Simulation summary

[GGA-PBEsol] Al2Ca2O5 in Ima2, Zr_{Al} defect (4-fold site), 1 in every 8 substituted: M_tot per cell = 1 Bohr magnetons, largest on-site spin moment = 0.177 Bohr magnetons
[r²SCAN] Ti2NiS4 in C2/m: volume magnetization μ_0M = 0.018 T, spin polarization at E_F = -55 %